Calculated properties

We ran r²SCAN with the gap of HSE06, with independent particles on the barium zirconium titanium oxide Ba4ZrTi3O12 [I4mm, no. 107] and found that its max. principal optical refractive index extrapolated to zero photon energy is 2.19 and its single-oscillator energy E0 is 7.7 eV.
When the potassium gold uranium telluride K2Au2UTe4 [C2/m, no. 12] is calculated with r²SCAN+rVV10, the me* is 6.40 m₀.
We ran r2SCAN on the barium zinc chromium oxide BaZnCr2O8 [R-3, no. 148] and found that its magnitude of the Zn quadrupole coupling constant is 1.07 MHz, its highest nuclear quadrupole resonance frequency of zinc is 0.321 MHz, its Vzz at the Cr nucleus is 2.68 ×10²¹ V/m², its Cr quadrupolar asymmetry parameter ηQ is 0.00, its magnitude of the Cr quadrupole coupling constant is 9.71 MHz and its highest nuclear quadrupole resonance frequency of chromium is 4.85 MHz.
When the bismuth magnesium iridium oxide BiMgIrO6 [P-31c, no. 163] is calculated with r2SCAN (remark: without LO-TO splitting), the maximum zone-center phonon frequency (no LO-TO splitting) is 679 cm^-1.
We ran r²SCAN+SOC on mobile holes (h⁺) in rubidium vanadium oxide RbV3O8 [P21/m, no. 11] (remark: The holes are so heavy that they may hop rather than move in bands, which the calculation assumes) and found that its peak relaxation-time-normalized power factor at 300 K is 9.4 ×10¹⁰ W/(m K² s), its peak relaxation-time-normalized power factor at 600 K is 12 ×10¹⁰ W/(m K² s) and its peak relaxation-time-normalized power factor at 900 K is 14 ×10¹⁰ W/(m K² s).
We ran PBEsol on MgZr2Rh intermetallic [P4mm, no. 99] (+0.5% uniaxial deformation along [110]) and found that its lowest optical phonon frequency at Γ (imaginary shown as negative) is 127.0 cm^-1.
When In4Sb3Se [I-42m] is calculated with r2SCAN, the Tc (μ* = 0.10) is 0.47 K and the Tc (μ* = 0.16) is 0.11 K.
When amorphous Ni80Al20 is calculated with r2SCAN (remark: a learned potential made the glass; some cells are partly ordered), the vibrational specific heat (harmonic, T = 100 K) is 0.245 kJ/(kg K), the vibrational specific heat (harmonic, T = 150 K) is 0.337 kJ/(kg K), the vibrational specific heat (harmonic, T = 200 K) is 0.387 kJ/(kg K), the vibrational specific heat (harmonic, T = 250 K) is 0.415 kJ/(kg K), the vibrational specific heat (harmonic, T = 300 K) is 0.432 kJ/(kg K) and the vibrational specific heat (harmonic, T = 400 K) is 0.450 kJ/(kg K).
When the (110) surface of Ca3Y [P4/nmm] (8.0 Å film) is calculated with r2SCAN, the electron work function is 2.8 eV.
When electrons in CuAlTe2 [Pm] is calculated with HSE06+SOC, the peak relaxation-time-normalized power factor at 300 K is 7.6 ×10¹⁰ W/(m K² s), the peak relaxation-time-normalized power factor at 600 K is 28 ×10¹⁰ W/(m K² s) and the peak relaxation-time-normalized power factor at 900 K is 61 ×10¹⁰ W/(m K² s).
When a (110)-oriented surface of Cu2RuSe4Si [I-42m, no. 121] is calculated with r2SCAN, the γ_surf is 0.2 J/m^2.
We ran r²SCAN+rVV10 and r²SCAN on Mg3SSe2 [Cc, no. 9] and found that its largest longitudinal piezoelectric stress constant is 0.32 C/m2, its maximum d33 over all directions is 5.8 pC/N, its largest shear piezoelectric strain coefficient is 10.0 pC/N, its absolute value of the hydrostatic piezoelectric modulus dh is 0.0 pC/N, its maximum g33 over all directions is 95.6 mV m/N and its maximum piezoelectric coupling k² for the thickness mode is 1.9 %.
When the C49-TiSi2/GaN(000-1) interface is calculated with r²SCAN with HSE06 band edges (remark: this method failed its lab check), the n-type Schottky barrier is 0.67 eV and the p-type Schottky barrier is 2.48 eV.
When PSiTa [P4/nmm, no. 129] is calculated with r2SCAN, the lowest optical phonon frequency at Γ (imaginary shown as negative) is 98.50 cm^-1.
We ran r2SCAN on RhIr2 [P-3m1] and found that its colour parameter L* is 90, its CIE a* is -1, its yellowness (b*) is 0.00 and its C* is 1.
When the manganese palladium phosphide MnPdP [Pmmn, no. 59] (↑↑↓↓) is calculated with MS-PBEl, the net magnetization is 0.0 μB/atom.
We ran r2SCAN on ordered Hf1.5Zr0.5C [R-3m, no. 166] (remark: metallic, and in good metals electrons carry most of the heat) and found that its K/μ is 2.06, its longitudinal sound velocity is 4.56 km s⁻¹, its vt is 2.48 km s⁻¹, its average sound velocity is 2.76 km s⁻¹, its Debye temperature is 323 K and its minimum lattice thermal conductivity is 0.81 W m⁻¹ K⁻¹.
We ran Boltzmann equation in r²SCAN, with Ge's mass set to 300 on antifluorite dimagnesium germanide (temperature: 300, grain: 50, mass of: Ge, mass: 300.0) and found that its off-diagonal share of the phonon thermal conductivity at 300 K from r2SCAN Boltzmann transport with one atomic species assigned a different mass is 3.07 %, its four-phonon contribution to the total scattering rate of heat-carrying phonons at 300 K with one element's mass modified (BTE, r2SCAN) is 4.8 %, its phonon mean free path at 50% cumulative lattice thermal conductivity at 300 K (BTE, r2SCAN, one element's mass changed) is 33.3 nm, its lattice thermal conductivity along the a axis at 300 K from the Boltzmann transport equation in r2SCAN with the atomic mass of one element changed is 7.25 W m⁻¹ K⁻¹, its b-direction κph at 300 K from the Peierls–Boltzmann equation at the r²SCAN level, with one element assigned a different atomic mass is 7.25 W m⁻¹ K⁻¹ and its phonon thermal conductivity in the c direction at 300 K from the BTE with r2SCAN force constants and one element assigned a different mass is 7.25 W m⁻¹ K⁻¹.
We ran rev-vdW-DF2 on the (100) surface of Zr2AuGe2 [P4/mbm] (3.4 Å film) and found that its electron work function is 4.8 eV.
When Ga3Ge2PtSc2Y [Amm2, no. 38] is calculated with r2SCAN, the ħω_p (intraband, unscreened) is 3.09 eV, the minimum principal-axis bare plasma energy ħω_p,min is 2.91 eV, the energy of the lowest plasmon mode is 15.29 eV, the solar energy absorption of an opaque layer is 47 %, the visible light transmittance of a 10 nm film is 19 % and the spectral width of the indefinite-permittivity range is 0.00 eV.
When ClKMoO5P [P4/nmm, no. 129] is calculated with r²SCAN+U, the splitting between the top valence band and the next same-spin band is 0.09 eV.
When Ba2CdSb2 [Cmc21] is calculated with r²SCAN+rVV10, the mass per unit volume is 5.54 g/cm3, the energy above the lowest-energy combination of other phases is -18 meV/atom and the cohesive energy per atom is 3.34 eV/atom.
When a Eu_Bi center in bismuth orthoborate [P21/c, no. 14] is calculated with r²SCAN with HSE06 band edges, the number of unpaired electrons in the 0 charge state is 6, the number of unpaired electrons in the -1 charge state is 7 and the number of unpaired electrons in the -2 charge state is 8.
When LiBr·H2O [Cmcm, no. 63] is calculated with r2SCAN (remark: without LO-TO splitting), the maximum zone-center phonon frequency (no LO-TO splitting) is 3539 cm^-1.
When C13H19NO2 [Cc, no. 9] is calculated with r²SCAN+rVV10, the distance between the nearest hydrogen and oxygen atoms is 1.00 Å, the distance between the nearest carbon and hydrogen atoms is 1.08 Å, the distance between the nearest carbon and oxygen atoms is 1.35 Å, the C–C nearest-neighbor distance is 1.39 Å and the distance between the nearest carbon and nitrogen atoms is 1.47 Å.
When S4Se4TiZr3 [P3m1, no. 156] (+0.5% uniaxial deformation along [1-100]) is calculated with r²SCAN+D3(BJ), the volume per atom is 23 Å^3/atom.
We ran r2SCAN on Nb2RhPt6 intermetallic [C2/m, no. 12] and found that its elastic stiffness constant C44 is 142 GPa, its elastic stiffness constant C55 is 119 GPa, its elastic stiffness constant C66 is 137 GPa, its elastic stiffness constant C15 is -3.0 GPa, its elastic stiffness constant C25 is 4.9 GPa and its elastic stiffness constant C35 is 3.2 GPa.
We ran r²SCAN with HSE06 band edges on F on O's site in Mg6TiO8 [Fm-3m] (site 24e at 0.23 0 0) (remark: further charges may be stable) and found that its number of unpaired electrons in the +1 charge state is 0.00 and its number of unpaired electrons in the 0 charge state is 1.
We ran r2SCAN on Ag5Au intermetallic [P4/mmm, no. 123] and found that its resistivity–mean free path product along the worst axis is 10.5 ×10⁻¹⁶ Ω m².
When GaAs(110)/cubic PbTiO3(110) is calculated with r²SCAN+rVV10, the minimum interfacial distance is 1.92 Å and the dipole-induced potential shift at the interface is 1.45 eV.
When Cr2SeSCl2 [Pmm2] is calculated with r²SCAN+rVV10 shifted to the HSE06 gap, the a-axis refractive index at 589 nm is 2.89, the refractive index for 589 nm light polarised parallel to the b-axis is 2.41 and the index of refraction along c at a wavelength of 589 nm is 2.60.
When TiPd7 [I4/mmm] is calculated with r2SCAN, the calculated band gap is 0.0 eV.